DFT results

orthorhombic CFe2 (space group Pbcm, No. 57), (0 1 0) surface plane, slab thickness = 4.9 Å by r2SCAN -> mean distance to the nearest neighbour 1.887 Å, distance between the film's outermost nuclei 4.226 Å, shortest distance between two atoms 1.830 Å
hexagonal BaCuSb (space group P63/mmc, No. 194), +1.5% biaxial (10-10) strain at constant perpendicular cell length by PBEsol -> mean distance to the nearest neighbour 2.933 Å, shortest distance from Sb to its first shell of neighbours 2.632 Å, longest distance from Sb to its first shell of neighbours 2.650 Å
3R graphite (C), -3.6% biaxial (0001) strain at constant perpendicular cell length by r²SCAN+rVV10 -> mean distance to the nearest neighbour 1.368 Å, shortest distance from C to its first shell of neighbours 1.368 Å, longest distance from C to its first shell of neighbours 1.368 Å
orthorhombic AgBaSe3Y (space group Cmcm, No. 63), +2% biaxial (001) strain at constant perpendicular cell length by r2SCAN -> mean distance to the nearest neighbour 2.794 Å, shortest distance from Ag to its first shell of neighbours 2.624 Å, longest distance from Ag to its first shell of neighbours 2.671 Å
monoclinic BeCdHgTe3 (space group Cm, No. 8), (0 1 0) surface plane, slab thickness = 10.9 Å by HSE06 -> mean distance to the nearest neighbour 2.547 Å, distance between the film's outermost nuclei 9.303 Å, shortest distance between two atoms 2.368 Å
monoclinic AuIn3Sr2 (space group Cm, No. 8), (0 1 0) surface plane, slab thickness = 7.3 Å by r2SCAN -> mean distance to the nearest neighbour 3.031 Å, distance between the film's outermost nuclei 5.426 Å, shortest distance between two atoms 2.805 Å
tetragonal Au2Sn (space group I4/mmm, No. 139), (1 0 1) surface plane, slab thickness = 17.0 Å by r2SCAN -> mean distance to the nearest neighbour 2.787 Å, distance between the film's outermost nuclei 15.61 Å, shortest distance between two atoms 2.745 Å
MoP2 (space group Cmc21), +2.25% shear strain between [001] and [010] by r2SCAN -> mean distance to the nearest neighbour 2.267 Å, shortest distance from Mo to its first shell of neighbours 2.475 Å, longest distance from Mo to its first shell of neighbours 2.532 Å
CsSmO2 (space group R-3m), on the lattice of RbSmO2 by PBEsol -> mean distance to the nearest neighbour 2.483 Å, mean distance from the Cs site to its 6 nearest neighbours 2.951 Å
Ni3Ti-type Pd3Zr, (0001) surface plane, slab thickness = 11.5 Å by r2SCAN -> mean distance to the nearest neighbour 2.761 Å, distance between the film's outermost nuclei 9.201 Å, shortest distance between two atoms 2.749 Å
tetragonal AsPt5Si (space group P4/mmm, No. 123), lattice parameters set to Ni5SiAs values by PBEsol -> mean distance to the nearest neighbour 2.337 Å, mean distance from the Pt site to its first shell of neighbours 2.473 Å
BiVO4 (space group C2/m), on the lattice of InVO4 by HSE06 -> mean distance to the nearest neighbour 1.758 Å, mean distance from the Bi site to its 6 nearest neighbours 2.347 Å
orthorhombic Cd2Cs4SiSn (space group Amm2, No. 38), lattice parameters set to Cs4Zn2SnSi values by HSE06 -> mean distance to the nearest neighbour 3.202 Å, mean distance from the Cd site to its 2 nearest neighbours 2.641 Å
Ga6Al2P5Sb3 (space group R3m), +1.6% biaxial strain in the (11-20) plane, other dimensions held by r2SCAN -> mean distance to the nearest neighbour 2.439 Å, shortest distance from P to its first shell of neighbours 2.378 Å, longest distance from P to its first shell of neighbours 2.484 Å
Li2SrAg2P2 (space group R-3m), (10-11) surface, 7.4 Å film by r2SCAN -> mean distance to the nearest neighbour 2.577 Å, distance between the film's outermost nuclei 6.489 Å, shortest distance between two atoms 2.443 Å
rhombohedral CoNiO2 (space group R-3m, No. 166), +3.6% biaxial (0001) strain at constant perpendicular cell length by r2SCAN -> mean distance to the nearest neighbour 1.853 Å, shortest distance from O to its first shell of neighbours 1.828 Å, longest distance from O to its first shell of neighbours 1.927 Å
orthorhombic AlBIr2 (space group Cmcm, No. 63), lattice parameters set to Ir2GaB values by r2SCAN -> mean distance to the nearest neighbour 2.305 Å, mean distance from the Al site to its 13 nearest neighbours 2.731 Å
NiCu, (001) film, about 12 Å thick, with Ru for the outermost Cu by PBEsol -> mean distance to the nearest neighbour 2.463 Å, height between the outermost atoms 10.75 Å, distance from a replaced site to the nearest atom of the rest of the film 2.494 Å
tetragonal Cu5Ni2Pt (space group I4/mmm, No. 139), (1 0 0) surface plane, slab thickness = 7.2 Å by PBEsol -> mean distance to the nearest neighbour 2.444 Å, distance between the film's outermost nuclei 5.605 Å, shortest distance between two atoms 2.385 Å
Y2WMoGe2C (space group Cm), +3% uniaxial strain along [001], other dimensions held by r2SCAN -> mean distance to the nearest neighbour 2.355 Å, shortest distance from Ge to its first shell of neighbours 2.587 Å, longest distance from Ge to its first shell of neighbours 2.706 Å
trigonal HfInNV (space group P-3m1, No. 164), lattice parameters set to HfTiInN values by r2SCAN -> mean distance to the nearest neighbour 2.358 Å, mean distance from the V site to its 3 nearest neighbours 2.028 Å
tetragonal BaGeMn (space group P4/nmm, No. 129), -3% biaxial strain parallel to (100) by r2SCAN -> mean distance to the nearest neighbour 2.845 Å, shortest distance from Ba to its first shell of neighbours 3.397 Å, longest distance from Ba to its first shell of neighbours 3.671 Å, strain normal to the (100) plane 0.271 %
cubic CrSn4 (space group Im-3m, No. 229), lattice parameters set to CrAl4 values by r2SCAN -> mean distance to the nearest neighbour 2.452 Å, mean distance from the Sn site to its 2 nearest neighbours 2.452 Å
Ir2Rh3Ag (space group P3m1), +1.5% uniaxial strain along [0001], other dimensions held by r2SCAN -> mean distance to the nearest neighbour 2.690 Å, shortest distance from Rh to its first shell of neighbours 2.673 Å, longest distance from Rh to its first shell of neighbours 2.918 Å